{"formula": "tetragonal InSb", "sg": "No. 129", "case": "two-dimensional structure, thickness of 2 layers", "xc": "PBE+D3(BJ)", "cleavage energy [J/m^2]": 0.9}
{"formula": "delta′-Ti2N", "xc": "r²SCAN", "calculated band gap [eV]": 0.0}